First-principles data

Formula	Symmetry	Method	Optical absorption per unit volume of a small spherical particle in water between 400 and 700 nm [μm²/μm³]	Optical absorption per unit volume of a small spherical particle in water between 700 and 1350 nm [μm²/μm³]
CaNiAuSi₂	I4̄m2	r2SCAN	21	7.7